DFT results

| formula | symmetry | theory | unit-cell volume (72 atoms) [Å³] |
|---|---|---|---|
| triclinic C15H18FeLiN | #2 | r2SCAN+rVV10 | 592.6 |